r²SCAN shifted to the HSE06 gap predicts that GaLiNa2As2 [Cmce] has a refractive index along the a axis at 589 nm of 3.70, a refractive index along the b axis at 589 nm of 3.33 and an index of refraction for c-polarized light (589 nm) of 3.50.

r²SCAN+rVV10 shifted to the HSE06 gap predicts that SnGe2As3 [C2/m] has a refractive index at 589 nm in a direction 7° from the a axis of 4.15, a refractive index along the b axis at 589 nm of 4.40 and a refractive index at 589 nm approximately along c* of 4.70.

r²SCAN shifted to the HSE06 gap gives PuNa4O5 [I4/m] an ordinary refractive index at 589 nm of 1.97 and an index of refraction for c-polarized light (589 nm) of 1.87.

r²SCAN+rVV10 shifted to the HSE06 gap predicts that RbLi2YCl6 [R-3] has an ordinary refractive index at 589 nm of 1.63 and an index of refraction for c-polarized light (589 nm) of 1.62.

r²SCAN shifted to the HSE06 gap predicts that CdNaAsO4 [Pnma] has a refractive index along the a axis at 589 nm of 1.76, a refractive index along the b axis at 589 nm of 1.75 and an index of refraction for c-polarized light (589 nm) of 1.77.

r²SCAN+rVV10 shifted to the HSE06 gap predicts that Cs2Ce2SnSe6 [C2/m] has a refractive index at 589 nm approximately along c* of 2.50, a refractive index along the b axis at 589 nm of 2.67 and a refractive index at 589 nm in a direction 5° from the a axis of 2.71.

r²SCAN+rVV10 shifted to the HSE06 gap predicts that Ba3Sb2O [Pbam] has a refractive index along the a axis at 589 nm of 3.31, a refractive index along the b axis at 589 nm of 2.91 and an index of refraction for c-polarized light (589 nm) of 2.94.

r²SCAN shifted to the HSE06 gap predicts that K2ZnS2O8 [P21/c] has a refractive index along the b axis at 589 nm of 1.56, a refractive index at 589 nm approximately along c* of 1.57 and a refractive index at 589 nm in a direction 3° from the a axis of 1.57.

r²SCAN+U shifted to the HSE06 gap gives WVBaO6 [C2] a n(589 nm) at 22° from c of 1.97, a refractive index along the b axis at 589 nm of 2.12 and a refractive index at 589 nm in a direction 24° from the a axis of 2.21.

r²SCAN+U shifted to the HSE06 gap gives Ta2Fe2LaSr3O12 [P1] a RI at 589 nm (vibration direction 37° from b) of 2.23, a refractive index at 589 nm in a direction 37° from the a axis of 2.24 and a n(589 nm) at 9° from c of 2.30.

r²SCAN+rVV10 shifted to the HSE06 gap gives Tl3AtF2 [P21/m] a refractive index at 589 nm in a direction 11° from the a axis of 2.52, a refractive index along the b axis at 589 nm of 2.56 and a n(589 nm) at 20° from c of 2.65.

r²SCAN+rVV10 shifted to the HSE06 gap gives ZrK2S4 [Pbca] a refractive index along the a axis at 589 nm of 2.53, a refractive index along the b axis at 589 nm of 2.38 and an index of refraction for c-polarized light (589 nm) of 2.29.

r²SCAN shifted to the HSE06 gap predicts that TlBH4 [Imm2] has a refractive index along the a axis at 589 nm of 2.00, a refractive index along the b axis at 589 nm of 1.96 and an index of refraction for c-polarized light (589 nm) of 1.96.

r²SCAN+U shifted to the HSE06 gap gives MnMg2O4 [P4122] an ordinary refractive index at 589 nm of 2.11 and an index of refraction for c-polarized light (589 nm) of 2.08.

r²SCAN+rVV10 shifted to the HSE06 gap predicts that tetragonal ReK2Cl6 [P4/mnc] has an ordinary refractive index at 589 nm of 1.91 and an index of refraction for c-polarized light (589 nm) of 1.92.

r²SCAN+rVV10 shifted to the HSE06 gap gives ScBiTl2S4 [P2/m] a refractive index along the b axis at 589 nm of 3.73, a refractive index at 589 nm in a direction 20° from the a axis of 3.72 and a n(589 nm) at 37° from c of 3.94.

r²SCAN shifted to the HSE06 gap predicts that K2MgWO10P2 [P41212] has an ordinary refractive index at 589 nm of 1.71 and an index of refraction for c-polarized light (589 nm) of 1.74.

r²SCAN+U shifted to the HSE06 gap predicts that FeCr(PO4)2 [R3] has an ordinary refractive index at 589 nm of 1.85 and an index of refraction for c-polarized light (589 nm) of 1.88.

r²SCAN+rVV10 shifted to the HSE06 gap gives C11H18O4 [P-1] a refractive index at 589 nm in a direction 13° from the a axis of 1.56, a RI at 589 nm (vibration direction 53° from b) of 1.59 and a n(589 nm) at 37° from c of 1.62.

r²SCAN+U shifted to the HSE06 gap gives UMnSr2O6 [P21/c] a n(589 nm) at 4° from c of 2.16, a refractive index along the b axis at 589 nm of 2.17 and an index of refraction at 589 nm approximately perpendicular to the bc-plane of 2.18.

In experiments on Al2O3 (sapphire, R-3c), the refractive index is 1.768 (single crystal, in the basal plane, slow axis). r²SCAN shifted to the HSE06 gap predicts that Al2O3 [C2/c] has a n(589 nm) at 31° from c of 1.69, a refractive index along the b axis at 589 nm of 1.70 and a refractive index at 589 nm in a direction 49° from the a axis of 1.70.

r²SCAN+rVV10 shifted to the HSE06 gap predicts that LiTlY2Cl8 [P2/m] has a refractive index at 589 nm in a direction 37° from the a axis of 1.79, a refractive index along the b axis at 589 nm of 1.86 and a n(589 nm) at 42° from c of 1.87.

r²SCAN shifted to the HSE06 gap predicts that CuBiO2 [C2/m] has a refractive index at 589 nm in a direction 6° from the a axis of 2.41, a refractive index at 589 nm approximately along c* of 2.48 and a refractive index along the b axis at 589 nm of 2.58.

r²SCAN+rVV10 shifted to the HSE06 gap gives Sn2InBiTe5 [Cmc21] a refractive index along the a axis at 589 nm of 5.59, a refractive index along the b axis at 589 nm of 5.64 and an index of refraction for c-polarized light (589 nm) of 5.16.

r²SCAN+rVV10 shifted to the HSE06 gap predicts that PaBaCs2Se4 [P2/m] has a n(589 nm) at 36° from c of 2.13, a refractive index along the b axis at 589 nm of 2.21 and a refractive index at 589 nm in a direction 19° from the a axis of 2.26.

r²SCAN shifted to the HSE06 gap gives CuYO3 [Pbcm] a refractive index along the a axis at 589 nm of 2.30, a refractive index along the b axis at 589 nm of 2.56 and an index of refraction for c-polarized light (589 nm) of 2.92.

r²SCAN shifted to the HSE06 gap + SOC gives Bi2Sr5OS [P4/mmm] an ordinary refractive index at 589 nm of 3.00 and an index of refraction for c-polarized light (589 nm) of 3.05.

r²SCAN shifted to the HSE06 gap predicts that AlMg2NaF8 [Cmmm] has a refractive index along the a axis at 589 nm of 1.37, a refractive index along the b axis at 589 nm of 1.36 and an index of refraction for c-polarized light (589 nm) of 1.37.

r²SCAN shifted to the HSE06 gap gives RbRa2BiO5 [Immm] a refractive index along the a axis at 589 nm of 2.05, a refractive index along the b axis at 589 nm of 2.06 and an index of refraction for c-polarized light (589 nm) of 2.13.

r²SCAN shifted to the HSE06 gap + SOC predicts that K8Sb2Po [Immm] has a refractive index along the a axis at 589 nm of 2.83, a refractive index along the b axis at 589 nm of 2.82 and an index of refraction for c-polarized light (589 nm) of 2.90.

r²SCAN shifted to the HSE06 gap predicts that BaSr2In6O12 [P-6] has an ordinary refractive index at 589 nm of 2.03 and an index of refraction for c-polarized light (589 nm) of 2.06.

r²SCAN shifted to the HSE06 gap gives CsOH·2H2O [Pca21] a refractive index along the a axis at 589 nm of 1.55, a refractive index along the b axis at 589 nm of 1.54 and an index of refraction for c-polarized light (589 nm) of 1.55.